TaTiN (#129) by LAK -> unit cell volume (Z = 2) 78.45 Å³
NdCu4P2 (#58) by LDA -> unit cell volume (Z = 6) 583.4 Å³, volume per atom 13.89 Å³
VB2O4 (#4) by r2SCAN+U -> unit cell volume 232.7 Å³, number of atoms in the cell 28
MoGeSi (#107) by SevenNet-0 (machine-learned potential) -> unit cell volume 86.62 Å³, number of formula units Z 2